r2SCAN+U predicts that La2NiGeO6 [P2_1/c] has a magnitude of e²qQ/h at the Ni site of 0.487 MHz, a highest Ni NQR frequency of 0.281 MHz, a Vzz at the Ge nucleus of -0.42 ×10²¹ V/m², an electric field gradient asymmetry η at the germanium nucleus of 0.50, a magnitude of e²qQ/h at the Ge site of 1.97 MHz and a highest Ge NQR frequency of 0.322 MHz.